Simulation summary

Calculations on trigonal K2NaAg3(CN)6 in P-31m with HSE06 yield a calculated band-gap energy of 3.67 eV.
Calculations on orthorhombic strontium actinium silver sulfide (SrAcAgS3) in Cmcm with HSE06 yield a calculated band-gap energy of 2.92 eV.
Calculations on monoclinic Bi6MgO7(PO4)2 in C2 with r2SCAN yield a calculated band-gap energy of 3.43 eV.
With HSE06, we obtain for Ti2WPt in Fm-3m (on the lattice of Ti2WCu) a calculated band-gap energy of 0.00 eV.